Computed values

Calculations on BeZn4S2Se3 (R3m) with MACE-MPA-0 (machine-learned potential) yield a lowest optical phonon at the zone centre (negative if imaginary) of 40.51 cm⁻¹.

With PBEsol, we obtain for orthorhombic AgSSeY (Cmm2) a lowest optical phonon at the zone centre (negative if imaginary) of 42.31 cm⁻¹.

With r2SCAN+D3(BJ), we obtain for rhombohedral Ga<sub>2</sub>HfMgO<sub>6</sub> (R3) a lowest optical phonon at the zone centre (negative if imaginary) of 147.5 cm⁻¹, a mean electronic relative permittivity of 3.926, a long-wavelength refractive index (mean over directions) of 1.981 and a birefringence (extraordinary less ordinary index) of -0.046.

With r2SCAN, we obtain for tetragonal Fe<sub>2</sub>H<sub>2</sub>OS<sub>2</sub>Sr<sub>2</sub> (I4/mmm) a lowest optical phonon at the zone centre (negative if imaginary) of 67.11 cm⁻¹.

With PBEsol, we obtain for monoclinic Bi<sub>2</sub>KO<sub>4</sub>Rb (C2) a lowest optical phonon at the zone centre (negative if imaginary) of 59.41 cm⁻¹.

Calculations on tetragonal HfMn<sub>3</sub>P<sub>2</sub> (I4mm) with HSE06 (remark: doubtful) yield a lowest optical phonon at the zone centre (negative if imaginary) of 110.1 cm⁻¹.

With r2SCAN, we obtain for half-Heusler GePtTi (F-43m) ((110) biaxial strain, ε = +1.5%) a lowest optical phonon at the zone centre (negative if imaginary) of 186.4 cm⁻¹, a mean electronic relative permittivity of 17.81 and a long-wavelength refractive index (mean over directions) of 4.220.

Calculations on orthorhombic Br<sub>2</sub>Li<sub>5</sub>N (Immm) (+3.38% [010]/[100] shear strain) with PBEsol yield a lowest optical phonon at the zone centre (negative if imaginary) of 77.79 cm⁻¹.

Calculations on Mg2ScZrAu2In2 (P-4m2) with PET-OMat-S (machine-learned potential) yield a lowest optical phonon at the zone centre (negative if imaginary) of 24.94 cm⁻¹.

Calculations on Ge6SiC (R3m) (+1% uniaxial strain along [0001]) with r2SCAN yield a lowest optical phonon at the zone centre (negative if imaginary) of 60.21 cm⁻¹.

With PBEsol, we obtain for tetragonal PdPtSi<sub>4</sub> (P4/mmm) a lowest optical phonon at the zone centre (negative if imaginary) of 83.18 cm⁻¹.

With PBEsol, we obtain for tetragonal Pd<sub>8</sub>Te (I4/mmm) ([001] axis strained uniaxially by -1%) a lowest optical phonon at the zone centre (negative if imaginary) of 81.82 cm⁻¹.